Crystal  Symmetry  Method  Result
CsRbCd₂Sb₂  P4mm  r²SCAN+rVV10  energy above the ground-state hull 4 meV/atom; atomisation energy per atom 2.16 eV/atom; D(E_F) 0.08 per eV per atom; γ_bare 1.20 mJ/(mol K²); crystal density 5.44 g cm⁻³; E_form (SOC) -0.518 eV/atom
Ni₁₂GeSb₃  P4/mmm  r2SCAN  energy above the ground-state hull 35 meV/atom; atomisation energy per atom 4.33 eV/atom; D(E_F) 0.77 per eV per atom; γ_bare 29.1 mJ/(mol K²); crystal density 9.73 g cm⁻³; E_form (SOC) -0.119 eV/atom
RuV₂Te₆  C2/c  r²SCAN+rVV10  energy above the ground-state hull 206 meV/atom; atomisation energy per atom 3.81 eV/atom; D(E_F) 0.29 per eV per atom; γ_bare 6.21 mJ/(mol K²); crystal density 6.24 g cm⁻³; E_form (SOC) -0.290 eV/atom
FePd₇Be₈  Pm3̄m  r²SCAN, harmonic  high-to-low edge ratio of the lowest-lying vibrational band gap at the r2SCAN level (1 if no gap opens) 1.49; DFT-r2SCAN zero point energy 54.1 meV/atom; vibrational contribution to the entropy at 298 K using the r²SCAN functional 358 J/(mol K)